First-principles data

At the PBEsol level, NiRhAl3 (space group P3m1) shows a unit cell volume of 72.11 Å³ and a number of formula units Z of 1.